GGA-PBEsol run on AgSc₄Zn (space group P4/mmm, tetragonal) finished: cell volume (Z = 1) = 123.6 Å³
HISS run on CdPt2In (space group Pmm2) finished: cell volume (4 atoms) = 68.77 Å³
GGA-PBEsol run on Na2Be2O3 (space group P21/c) finished: cell volume = 125.6 Å³, number of formula units Z = 2
GGA-PBEsol run on GaS₄ThY₄ (space group I4/m, tetragonal) finished: cell volume = 435.4 Å³, number of atoms in the cell = 20
r²SCAN+rVV10 run on Sn₃Zr₅ (space group P6₃/mcm, hexagonal) finished: cell volume (Z = 2) = 361.0 Å³, volume per atom = 22.56 Å³
PET-OMAD-S (machine-learned potential) run on HfSi₈Ti₃ (space group Pmm2, orthorhombic) finished: cell volume = 173.0 Å³, number of formula units Z = 1
r²SCAN run on Ag₂CuHf (space group P4, tetragonal) finished: cell volume (80 atoms) = 1398 Å³
r²SCAN run on CoPt₅ (space group P4/mmm, tetragonal) finished: cell volume (6 atoms) = 88.02 Å³
LDA run on AlBaSrZn (space group R3m, rhombohedral) finished: cell volume (hexagonal axes, 12 atoms) = 403.0 Å³
LDA run on Mg2CdZnTe2Se2 (space group Pmm2) finished: cell volume = 226.6 Å³, number of formula units Z = 1
revPBE+D3(BJ) run on cuprite (cuprous oxide) finished: cell volume = 77.27 Å³, number of formula units Z = 2
r²SCAN run on In₄PdSr (space group Cmcm, orthorhombic) finished: cell volume (24 atoms) = 592.6 Å³
r²SCAN run on Cd₂SSe₂Zn (space group P3m1, trigonal) finished: cell volume = 153.4 Å³, number of formula units Z = 1
r²SCAN+rVV10 run on AlPSeZn (space group Pmn2₁, orthorhombic) finished: cell volume = 170.6 Å³, number of formula units Z = 2
GGA-PBEsol run on Ge3SnO8 (space group Cmmm) finished: cell volume = 242.3 Å³, number of formula units Z = 2
GGA-PBEsol run on CuTiW (space group I4mm, tetragonal) finished: cell volume = 86.09 Å³, number of formula units Z = 2, volume per atom = 14.35 Å³
GGA-PBEsol run on AuYZn (space group I4mm, tetragonal) finished: cell volume = 118.3 Å³, number of formula units Z = 2
PBE+D3(BJ) run on F₂Na₄S₂Sr (space group P4/mmm, tetragonal) finished: cell volume (Z = 1) = 229.2 Å³
GGA-PBEsol run on BrLiO₂Po (space group P2₁/m, monoclinic) finished: cell volume (10 atoms) = 185.2 Å³
GGA-PBEsol run on AuMgPd₆ (space group P4/mmm, tetragonal) finished: cell volume = 120.2 Å³, number of atoms in the cell = 8, volume per atom = 15.02 Å³
r²SCAN run on CrFeV₂ (space group Fm3̄m, cubic) finished: cell volume (16 atoms) = 188.1 Å³, volume per atom = 11.76 Å³
r²SCAN run on AgGaMg₂S₄ (space group Pmn2₁, orthorhombic) finished: cell volume = 354.9 Å³, number of formula units Z = 2
GGA-PBEsol run on As₂Ga₂InP (space group Imm2, orthorhombic) finished: cell volume = 282.4 Å³, number of atoms in the cell = 12
GGA-PBEsol run on AlIn₄N₄P (space group Imm2, orthorhombic) finished: cell volume (Z = 2) = 321.9 Å³
LDA run on TiZnAl (space group P-6m2) finished: cell volume (Z = 1) = 43.89 Å³
GGA-PBEsol run on Ga₆La₃ScTi₅ (space group F222, orthorhombic) finished: cell volume = 1260 Å³, number of atoms in the cell = 60
SevenNet-l3i5 (machine-learned potential) run on IrMg₃Sc₄ (space group P4/mmm, tetragonal) finished: cell volume = 173.4 Å³, number of formula units Z = 1
GGA-PBEsol run on YNbO₄ (yttrium niobate) (space group C2/m, monoclinic) finished: cell volume = 362.5 Å³, number of atoms in the cell = 24, volume per atom = 15.11 Å³
HSE run on AgI₂O₈V (space group Pccn, orthorhombic) finished: cell volume = 2819 Å³, number of formula units Z = 16
GGA-PBEsol run on AsGaMo (space group I4mm, tetragonal) finished: cell volume (6 atoms) = 89.59 Å³
GGA-PBEsol run on Ga₂LaO₆Y (space group P4/mmm, tetragonal) finished: cell volume (Z = 1) = 112.3 Å³, volume per atom = 11.23 Å³
GGA-PBEsol run on GeIKO₆ (space group P312, trigonal) finished: cell volume = 133.2 Å³, number of atoms in the cell = 9